glassy Si0.62Al0.38O1.362N0.299 by r²SCAN (remark: a learned potential made the glass) → calculated electronic gap counting tail states 3.818 eV